Calculated properties

Nb2Co2In (space group P4/mbm) by PBEsol+DMFT => γ 12.640 mJ/(mol K²)
Rb3Ag2CoCl9 (space group P-3m1) by r2SCAN+U+rVV10 => energy above hull (E_hull) 22 meV atom⁻¹, electronic density of states at the Fermi level N(EF) 0.26 per eV per atom, Sommerfeld constant without mass enhancement 9.0 mJ/(mol K²), ρ 3.76 g/cm3
NiPtBi (space group P-3m1) by r2SCAN+rVV10 => energy above hull (E_hull) 109 meV atom⁻¹, cohesive energy (E_coh) 4.61 eV atom⁻¹, electronic density of states at the Fermi level N(EF) 0.62 per eV per atom, Sommerfeld constant without mass enhancement 4.38 mJ/(mol K²), ρ 13.1 g/cm3, formation energy per atom including spin-orbit coupling -0.034 eV atom⁻¹
a-Ge40Te27S33 (at.%) by r2SCAN+rVV10 (remark: a learned potential made the glass) => phonon contribution to the entropy at room temperature 4.56 k_B per atom, phonon zero-point energy 31.3 meV atom⁻¹
LiTa6C6F2 (space group P-4m2) by r2SCAN, harmonic, at constant volume => harmonic heat capacity CV at 298 K (r2SCAN) 279 J/(mol K)
Ni2Al3 (space group I4/mmm), +1.2% uniaxial strain along [100] by PBEsol+DMFT => γ 3.105 mJ/(mol K²)
TaNb14Al (space group P4/mmm) by r2SCAN => energy above hull (E_hull) 25 meV atom⁻¹, cohesive energy (E_coh) 6.39 eV atom⁻¹, electronic density of states at the Fermi level N(EF) 1.20 per eV per atom, Sommerfeld constant without mass enhancement 45.3 mJ/(mol K²), ρ 8.73 g/cm3, formation energy per atom including spin-orbit coupling -0.042 eV atom⁻¹
ZrCo2Ga Heusler alloy, -2% isotropic strain within the (001) plane by PBEsol+DMFT => γ 14.348 mJ/(mol K²)
HfCr3C2N2 (space group C2/m) by PBEsol+DMFT => γ 12.384 mJ/(mol K²)
Y5Cu3 (space group P-1) by r2SCAN => energy above hull (E_hull) 50 meV atom⁻¹, cohesive energy (E_coh) 4.17 eV atom⁻¹, electronic density of states at the Fermi level N(EF) 0.99 per eV per atom, Sommerfeld constant without mass enhancement 18.72 mJ/(mol K²), ρ 5.27 g/cm3
SiSe (space group C2) by r2SCAN+rVV10 => energy above hull (E_hull) 99 meV atom⁻¹, cohesive energy (E_coh) 4.04 eV atom⁻¹, electronic density of states at the Fermi level N(EF) 0.03 per eV per atom, Sommerfeld constant without mass enhancement 0.14 mJ/(mol K²), ρ 3.39 g/cm3
CeBiOSe2 (space group P4/nmm) by r2SCAN => energy above hull (E_hull) 5 meV atom⁻¹, cohesive energy (E_coh) 4.72 eV atom⁻¹, electronic density of states at the Fermi level N(EF) 0.71 per eV per atom, Sommerfeld constant without mass enhancement 8.30 mJ/(mol K²), ρ 7.12 g/cm3, formation energy per atom including spin-orbit coupling -1.850 eV atom⁻¹
LiEuGdSe3 (space group C2/m) by r2SCAN+rVV10 => energy above hull (E_hull) 11 meV atom⁻¹, cohesive energy (E_coh) 4.79 eV atom⁻¹, electronic density of states at the Fermi level N(EF) 0.24 per eV per atom, Sommerfeld constant without mass enhancement 3.36 mJ/(mol K²), ρ 6.18 g/cm3
Ba3Zr2S7 (space group P42/mnm) by r2SCAN+rVV10 => vibrational entropy S_vib at T = 50 K 66 J/(mol K), vibrational entropy S_vib at T = 100 K 170 J/(mol K), vibrational entropy S_vib at T = 200 K 330 J/(mol K), vibrational entropy S_vib at T = 298 K 438 J/(mol K), vibrational entropy S_vib at T = 600 K 640 J/(mol K), vibrational entropy S_vib at T = 1000 K 791 J/(mol K)
chalcopyrite AgAlTe2 by r2SCAN+rVV10, harmonic, at constant volume => harmonic heat capacity CV at 298 K (r2SCAN) 94.4 J/(mol K)
MgSi2Se5 (space group Pmma) by PET-MAD, harmonic, at constant volume, on a structure that the potential relaxed and DFT didn't => MLIP harmonic CV(298 K) 180.0 J/(mol K)
Mg4TiAu5 (space group Pmmm) by r2SCAN => energy above hull (E_hull) 13 meV atom⁻¹, cohesive energy (E_coh) 3.44 eV atom⁻¹, electronic density of states at the Fermi level N(EF) 0.37 per eV per atom, Sommerfeld constant without mass enhancement 8.7 mJ/(mol K²), ρ 10.79 g/cm3, formation energy per atom including spin-orbit coupling -0.586 eV atom⁻¹
Mg4Pd7Pt (space group P-1) by r2SCAN => energy above hull (E_hull) 63 meV atom⁻¹, cohesive energy (E_coh) 3.98 eV atom⁻¹, electronic density of states at the Fermi level N(EF) 0.41 per eV per atom, Sommerfeld constant without mass enhancement 11.6 mJ/(mol K²), ρ 9.26 g/cm3, formation energy per atom including spin-orbit coupling -0.532 eV atom⁻¹
Sr2Al3Ge (space group Pmm2) by r2SCAN => energy above hull (E_hull) 29 meV atom⁻¹, cohesive energy (E_coh) 3.47 eV atom⁻¹, electronic density of states at the Fermi level N(EF) 0.30 per eV per atom, Sommerfeld constant without mass enhancement 4.32 mJ/(mol K²), ρ 3.38 g/cm3
AgZnAlF6 (space group P-31c) by r2SCAN => vibrational entropy S_vib at T = 50 K 27.0 J/(mol K), vibrational entropy S_vib at T = 100 K 72.9 J/(mol K), vibrational entropy S_vib at T = 200 K 157.5 J/(mol K), vibrational entropy S_vib at T = 298 K 225.9 J/(mol K), vibrational entropy S_vib at T = 600 K 366.3 J/(mol K), vibrational entropy S_vib at T = 1000 K 477.0 J/(mol K)
Ba2Pd3AuGe4 (space group P-4m2) by r2SCAN => energy above hull (E_hull) 46 meV atom⁻¹, cohesive energy (E_coh) 4.16 eV atom⁻¹, electronic density of states at the Fermi level N(EF) 0.50 per eV per atom, Sommerfeld constant without mass enhancement 11.7 mJ/(mol K²), ρ 8.36 g/cm3, formation energy per atom including spin-orbit coupling -0.629 eV atom⁻¹
MgIn2 (space group C2/m) by r2SCAN => energy above hull (E_hull) 51 meV atom⁻¹, cohesive energy (E_coh) 2.22 eV atom⁻¹, electronic density of states at the Fermi level N(EF) 0.42 per eV per atom, Sommerfeld constant without mass enhancement 2.97 mJ/(mol K²), ρ 5.80 g/cm3
Mn5Te8 (space group C2/m) by r2SCAN+rVV10 => energy above hull (E_hull) 10 meV atom⁻¹, cohesive energy (E_coh) 3.32 eV atom⁻¹, electronic density of states at the Fermi level N(EF) 0.37 per eV per atom, Sommerfeld constant without mass enhancement 11.4 mJ/(mol K²), ρ 6.38 g/cm3, formation energy per atom including spin-orbit coupling -0.447 eV atom⁻¹
BaSrAuZn (space group Amm2) by r2SCAN => energy above hull (E_hull) 23 meV atom⁻¹, cohesive energy (E_coh) 2.67 eV atom⁻¹, electronic density of states at the Fermi level N(EF) 0.71 per eV per atom, Sommerfeld constant without mass enhancement 6.72 mJ/(mol K²), ρ 6.21 g/cm3, formation energy per atom including spin-orbit coupling -0.499 eV atom⁻¹